Simulation summary

1. NbIn3 in I4/mmm: BEEF-vdW cell volume V (Z = 2) 172.8 Å³, volume per atom 21.60 Å³
2. LaSb2 in No. 129: GGA-PBEsol conventional cell volume (Z = 2) 175.4 Å³, volume per atom 29.24 Å³
3. corundum-type In2O3 in No. 167: PET-OMat-S+D3(BJ) (machine-learned potential) unit cell volume (hexagonal axes, Z = 6) 391.3 Å³
4. Li2GdIn4 in Pnma: PBE+U volume of the conventional unit cell 634.2 Å³, number of atoms in the cell 28